First-principles data

SrCuSeF in P4/nmm by DFT-r2SCAN → elastic stiffness constant C11 131 GPa, elastic stiffness constant C12 29.4 GPa, elastic stiffness constant C13 49.1 GPa, elastic stiffness constant C33 85.6 GPa, elastic stiffness constant C44 26.4 GPa, elastic stiffness constant C66 23.1 GPa
EuCu5 in P6/mmm by DFT-r2SCAN → ε′(633 nm) -8.3, imaginary part of the dielectric constant at a wavelength of 633 nm 10
B₃PAsSb in Cm, #8 by DFT-r2SCAN → formation energy per atom 0.0 eV atom⁻¹
C₂₃H₂₈N₂O₅ in C2, #5 by r2SCAN+rVV10 → electric field gradient (EFG) Vzz at nitrogen nuclei -9.74 ×10²¹ V/m², N-site field-gradient asymmetry parameter 0.24, magnitude of the N quadrupole coupling constant 4.81 MHz, highest ν_NQR(N) 3.90 MHz
EuMgNi2Ge2 in P-3m1 by DFT-r2SCAN → per-atom electron population of the occupied Eu(5d) states 1.8, occupied Eu 5d band centre relative to EF -2.94 eV, per-atom electron population of the occupied Eu(4f) states 6.8, occupied Eu 4f band centre relative to EF -0.38 eV, per-atom electron population of the occupied Ni(3d) states 8.9, occupied Ni 3d band centre relative to EF -2.01 eV
TaTc in Pm-3m, (210) surface by DFT-r2SCAN → work function Φ 4.1 eV
Fm-3m MgSe(100) on P4/nmm LaCuOSe(102) by r2SCAN+rVV10 with HSE06 band edges → valence band step from LaCuOSe to MgSe -0.63 eV, conduction band step from LaCuOSe to MgSe -0.72 eV
RbAuPo₂ in P4/mbm, #127 by r2SCAN+rVV10 → mh (∥ ab) 0.65 mₑ, hole effective mass along the c axis 6.6 mₑ
SbW on amorphous Al2O3 by r2SCAN with HSE06 band edges (remark: a learned potential made the glass; doubtful) → p-type Schottky barrier height 3.698 eV
Na₃Y₂AcS₆ in C2/m, #12 by DFT-r2SCAN → density-of-states mass of conduction electrons 1.1 mₑ, effective density of states in the conduction band at 300 K 2.8e+19 cm⁻³, spacing of the two lowest CBs 0.41 eV, valence-band hole effective mass 1.6 mₑ, m*_DOS,h 4.6 mₑ, valence-band effective DOS at 300 K 2.5e+20 cm⁻³
Ti3Fe2Ni in P4/mmm by DFT-r2SCAN → CIELAB lightness L* 76, color coordinate a* 2, CIE b* 1, C* value in CIELAB color space 2
LaPdAuSn2 in P21/m by DFT-r2SCAN → per-atom electron population of the occupied La(5d) states 2.1, occupied La 5d band centre relative to EF -2.24 eV, per-atom electron population of the occupied La(4f) states 0.2, occupied La 4f band centre relative to EF -1.59 eV, per-atom electron population of the occupied Pd(4d) states 9.3, occupied Pd 4d band centre relative to EF -3.63 eV
AuSn₂Te in R3m, #160 by r2SCAN+rVV10 → CIELAB lightness L* 88, color coordinate a* -1, CIE b* 4, C* value in CIELAB color space 4
Ti₂Fe₃S₄ in Cm, #8 by DFT-HSE06 (remark: doubtful) → largest on-site spin moment 3.063 μ_B
Ba₂NCl in R3̄m, #166 by r2SCAN and r2SCAN+rVV10 → highest polar longitudinal optical phonon frequency 421 cm⁻¹
Ni₂GeSi in P2₁/m, #11 by DFT-r2SCAN → plasma frequency ωp 5.28 eV, rms electron group velocity at EF 7.08 ×10⁵ m/s, product of resistivity and mean free path 13.0 ×10⁻¹⁶ Ω m², minimum plasma energy ħω_p 4.73 eV, plasma frequency along the direction where it is highest 5.55 eV, figure of merit ρλ along the optimal transport axis 11.0 ×10⁻¹⁶ Ω m²
RbZn₂BO₃Cl₂ in R32, #155, pressure: 1.5 GPa by DFT-HSE06 → theoretical minimum vertical band gap 6.033 eV
La₂Mg₃Zn₂ in C2/m, #12 by DFT-r2SCAN → density of states at the Fermi level 0.57 per eV per atom
ZnMoN₂ in P6₃/mmc, #194, T = 600 K by DFT-r2SCAN → median phonon group velocity (heat-carrying modes, minimum-κ direction) 3.2 km/s, median phonon lifetime (heat-carrying modes, minimum-κ direction) 2.5 ps
BaNi₂SbAs in P4/nmm, #129 by DFT-r2SCAN → reflectance trough wavelength 510 nm, reflectance R(λ_dip) 28 %
Y₆AsP₃S₂ in C2/m, #12 by DFT-r2SCAN → Y 4d PDOS at EF (states/eV/Y atom) 0.40, As 4s PDOS at EF (states/eV/As atom) 0.002, As 4p PDOS at EF (states/eV/As atom) 0.081, P 3p PDOS at EF (states/eV/P atom) 0.066, S 3p PDOS at EF (states/eV/S atom) 0.057
GdHCl₂ in P6₃/mmc, #194 by r2SCAN+rVV10 → interlayer sliding barrier 1.14 meV Å⁻², energy barrier for interlayer sliding at the more resistant gap if two exist 1.14 meV Å⁻²
strontium molybdate (SrMoO₄) in P2₁/c, #14, chlorine incorporated on the oxygen sublattice, 4e (0.34, 0.6, 0.01) by DFT-HSE06 → (+/0) CTL above the VBM 3.88 eV, (+/0) CTL below the CBM 1.86 eV
zinc-blende ZnSe, tantalum incorporated on the zinc sublattice by DFT-HSE06 (remark: further charges may be stable) → emission FWHM at 300 K for electron capture in charge state +2 0.29 eV